Computed values

r2SCAN shifted to the HSE06 gap predicts that Al<sub>2</sub>SnO<sub>4</sub>F<sub>2</sub> in #62 has a n<sub>∞</sub> of 1.67, an electronic contribution to the dielectric constant of 2.79, a refractive index at 589 nm of 1.69, an optical birefringence (λ → ∞) of 0.020, a birefringence at 589 nm of 0.024 and an Abbe no. of 50. r2SCAN shifted to the HSE06 gap predicts that Cs<sub>2</sub>(H<sub>3</sub>PO<sub>4</sub>)(SeO<sub>4</sub>) in #14 has a n<sub>∞</sub> of 1.55, an electronic contribution to the dielectric constant of 2.42, a refractive index at 589 nm of 1.57, an optical birefringence (λ → ∞) of 0.032, a birefringence at 589 nm of 0.033 and an Abbe no. of 67. r2SCAN shifted to the HSE06 gap gives nickel disulfide in #58 a n<sub>∞</sub> of 3.07, an electronic contribution to the dielectric constant of 9.43, a refractive index at 589 nm of 3.52, an optical birefringence (λ → ∞) of 0.407, a birefringence at 589 nm of 0.401 and an absorption threshold for vertical transitions at α = 1 μm⁻¹ of 2.07 eV. r2SCAN+rVV10 shifted to the HSE06 gap predicts that CsLiPbCl<sub>4</sub> in #11 has a n<sub>∞</sub> of 1.84, an electronic contribution to the dielectric constant of 3.40, a refractive index at 589 nm of 1.89, an optical birefringence (λ → ∞) of 0.070, a birefringence at 589 nm of 0.075 and an Abbe no. of 27. r2SCAN+rVV10 shifted to the HSE06 gap predicts that CsCeTeCl<sub>2</sub> in #63 has a n<sub>∞</sub> of 1.96, an electronic contribution to the dielectric constant of 3.84, a refractive index at 589 nm of 2.05, an optical birefringence (λ → ∞) of 0.209, a birefringence at 589 nm of 0.282 and an absorption threshold for vertical transitions at α = 1 μm⁻¹ of 3.05 eV. r2SCAN shifted to the HSE06 gap predicts that TlBi<sub>4</sub>F<sub>13</sub> in #82 has a n<sub>∞</sub> of 1.82, an electronic contribution to the dielectric constant of 3.31, a refractive index at 589 nm of 1.85, an optical birefringence (λ → ∞) of 0.002, a birefringence at 589 nm of 0.002 and an Abbe no. of 38. r2SCAN+rVV10 shifted to the HSE06 gap predicts that Cs<sub>2</sub>LiPaSe<sub>4</sub> in #10 has a n<sub>∞</sub> of 2.31, an electronic contribution to the dielectric constant of 5.34, a refractive index at 589 nm of 2.54, an optical birefringence (λ → ∞) of 0.215, a birefringence at 589 nm of 0.309 and an absorption threshold for vertical transitions at α = 1 μm⁻¹ of 2.45 eV. r2SCAN shifted to the HSE06 gap gives Na<sub>4</sub>PbF<sub>6</sub> in #63 a n<sub>∞</sub> of 1.53, an electronic contribution to the dielectric constant of 2.34, a refractive index at 589 nm of 1.55, an optical birefringence (λ → ∞) of 0.028, a birefringence at 589 nm of 0.029 and an Abbe no. of 43. r2SCAN shifted to the HSE06 gap predicts that K3YAs2O6 in P-3m1 has a n<sub>∞</sub> of 1.77, an electronic contribution to the dielectric constant of 3.14, a refractive index at 589 nm of 1.81, an optical birefringence (λ → ∞) of 0.067, a birefringence at 589 nm of 0.075 and an Abbe no. of 32. r2SCAN+U shifted to the HSE06 gap gives MnCl<sub>2</sub>F in #12 a n<sub>∞</sub> of 2.12, an electronic contribution to the dielectric constant of 4.47, a refractive index at 589 nm of 3.02, an optical birefringence (λ → ∞) of 0.436, a birefringence at 589 nm of 1.730 and an absorption threshold for vertical transitions at α = 1 μm⁻¹ of 2.08 eV. r2SCAN+rVV10 shifted to the HSE06 gap gives Cs<sub>3</sub>SbO<sub>3</sub> in #198 a n<sub>∞</sub> of 1.84, an electronic contribution to the dielectric constant of 3.40, a refractive index at 589 nm of 1.90, an Abbe no. of 21, an absorption threshold for vertical transitions at α = 1 μm⁻¹ of 4.29 eV and a calculated onset–gap separation (E<sub>onset</sub> − E<sub>gap</sub>) of 0.04 eV. r2SCAN+rVV10 shifted to the HSE06 gap gives CsBi<sub>2</sub>CuS<sub>4</sub> in #36 a n<sub>∞</sub> of 3.19, an electronic contribution to the dielectric constant of 10.2, a refractive index at 589 nm of 4.03, an optical birefringence (λ → ∞) of 0.216, a birefringence at 589 nm of 0.814 and an absorption threshold for vertical transitions at α = 1 μm⁻¹ of 1.33 eV.